Computed values

Within SevenNet-l3i5 (machine-learned potential), NbRhCu4 (F-43m) is found to have a unit-cell volume of 310.2 Å³ and a number of formula units Z of 4.

Within HISS, LaRuIrAsP (C222) is found to have a volume of the unit cell of 365.7 Å³ and a number of atoms in the cell of 20.

Within PET-OMat-S (machine-learned potential), LaAgSb2 (P4/nmm) is found to have a conventional cell volume (8 atoms) of 214.6 Å³.

Within PET-OMat-S+D3(BJ) (machine-learned potential), ZrPtSe4 (P2/m) is found to have a unit cell volume of 135.4 Å³, a number of atoms in the cell of 6 and a volume per atom of 22.57 Å³.